Simulation summary

r2SCAN meta-GGA run on trigonal Ge3SiO8 (P3221) finished: electronic band gap at the r2SCAN level without SOC = 4.61 eV